r2SCAN+rVV10 predicts that Tl₃AlBr₆ (Cmc2₁) has an atomic volume of 37 Å3/atom.
r²SCAN gives the (110) surface of Ti₂CoNi (Pm3̄m) a surface formation energy of 2.0 J/m^2.
WC gives IrSb (P6₃/mmc) (+2.4% uniaxial strain parallel to [11̄00]) a calculated E_gap of 0.0 eV.
r²SCAN predicts that BaRuSbO₆ (P312) has a CBM effective mass of 2.80 m_0.
r²SCAN gives EuRu₂As₂ (I4/mmm) a ρ × λ (worst axis) of 23.9 ×10⁻¹⁶ Ω m² and a spin polarisation of the current of -13 %.
GGA-PBEsol gives Ga₄AlAs₅ (R3m) (constrained to the Ga₄AlP₅ lattice) a calculated E_gap of 1.1 eV. When Al0.2Ga0.8As (alloy, F-43m) is measured, the band gap is 1.76 eV (film, low temperature, -400 mV bias, photocurrent onset).
r2SCAN+rVV10 with HSE06 band edges predicts that P4/nmm LaCuOS(001) on I4/mmm Ca4P2O(001) has an Ev(LaCuOS) - Ev(Ca₄P₂O) of -0.61 eV and an Ec(LaCuOS) - Ec(Ca₄P₂O) of 0.21 eV.
r2SCAN+rVV10 with HSE06 band edges predicts that cubic cadmium sulfide (110) covered by BST50(110) [perovskite (100)] has an Ev(BaSrTi₂O₆) - Ev(CdS) of -1.45 eV and an Ec(BaSrTi₂O₆) - Ec(CdS) of -0.26 eV.